Calculated properties

Q: What does r²SCAN give for LaPt2B (space group P6222)?
A: The magnetic moment is 0.00 μB/formula unit.

Q: What does GGA-PBEsol give for FeNi3B4 (space group Pm) (remark: another spin order may be lower)?
A: The total magnetic moment is 0.55 μB/formula unit.

Task: estimate the r2SCAN+rVV10 result for Cs₂NaSbCl₆ double perovskite.
Answer: total magnetic moment per formula unit 0.00 μB

Task: estimate the r²SCAN result for Ni₆Ir (space group C2, monoclinic).
Answer: magnetic moment per formula unit 5.33 μB

Q: What does GGA-PBEsol give for HfV₂Mn₃ (space group P4/mmm, tetragonal)?
A: The magnetic moment is 0.48 μB/formula unit.

Q: What does r2SCAN+rVV10 give for krausite (KFe(SO₄)₂·H₂O)?
A: The magnetic moment is 0.00 μB per formula unit.

Q: What does rVV10 give for CrSiTe₃ (space group R3̄, rhombohedral)?
A: The total magnetic moment is 3.0 μB per formula unit.

Task: estimate the r2SCAN+rVV10 result for Sc2CO (space group R-3m).
Answer: magnetic moment 0.00 μB per formula unit

Task: estimate the r²SCAN result for BaCa3Ti2O7(O2) (space group Pmc21).
Answer: net magnetic moment 0.00 μB/formula unit

Task: estimate the HSE result for Ni₂Cu (space group C2/c, monoclinic) (remark: another spin order may be lower).
Answer: total magnetic moment 1.75 μB per formula unit

Task: estimate the r²SCAN result for LaMoSbO₆ (space group P2₁/c, monoclinic).
Answer: magnetic moment 0.00 μB/formula unit

Q: What does DFT-LDA give for Mn3Ga2Al2 (space group C2/m) (remark: other calculations of this phase find no net moment)?
A: The total magnetic moment is 7.64 μB/formula unit.

Task: estimate the r²SCAN result for Ni₆In₂C (space group Fm3̄m, cubic).
Answer: net moment 0.00 μB/formula unit

Task: estimate the r2SCAN+rVV10 result for Bi₂InO₂SeSCl (space group I4mm, tetragonal).
Answer: total spin moment 0.00 μB per formula unit

Task: estimate the r²SCAN result for La7Ni3 (space group P63mc).
Answer: net magnetic moment 0.00 μB per formula unit

Q: What does r2SCAN+rVV10 give for C₁₄H₁₈Fe (space group P1̄, triclinic)?
A: The magnetic moment per formula unit is 1.00 μB.

Q: What does BEEF-vdW give for Rh₂Si (space group Pnma, orthorhombic)?
A: The total spin moment per formula unit is 0.00 μB.

Task: estimate the r²SCAN result for HfZr₂CrN₄ (space group C2, monoclinic) (remark: another spin order may be lower).
Answer: magnetic moment per formula unit 2.82 μB

Task: estimate the r2SCAN+rVV10 result for U3HfSb5 (space group P63/mcm).
Answer: total magnetic moment 8.02 μB/formula unit

Q: What does r²SCAN give for Y₃B (space group P3̄1m, trigonal) (remark: the magnetic order is undecided)?
A: The net moment is 0.00 μB/formula unit.

Task: estimate the r2SCANh result for chalcocyanite (CuSO₄) (remark: in its own antiferromagnetic order).
Answer: magnetic moment 0.00 μB/formula unit

Q: What does r2SCAN+rVV10 give for W₂AsTe₄ (space group P3̄m1, trigonal)?
A: The magnetic moment per formula unit is 0.00 μB.

Task: estimate the r²SCAN result for Cu₁₁MnAs₄S₁₃ (space group I4̄, tetragonal).
Answer: magnetic moment per formula unit 4.20 μB

Task: estimate the r²SCAN result for RbScFeN₂ (space group P4̄m2, tetragonal) (remark: not the ground state).
Answer: total magnetic moment 3.92 μB/formula unit